[r2SCAN] CuPb₂F₆ (I4/mmm): volume of the unit cell (18 atoms) = 243.7 Å³
[PBEsol] Hg2SSe (R3m): volume of the unit cell (hexagonal axes) = 326.8 Å³, number of atoms in the cell = 12
[LDA] α-tungsten(VI) oxide (P4/nmm): volume of the unit cell (Z = 2) = 109.1 Å³, volume per atom = 13.63 Å³
[r2SCAN] In₂B₂P₃As (P4̄m2): volume of the unit cell (8 atoms) = 147.0 Å³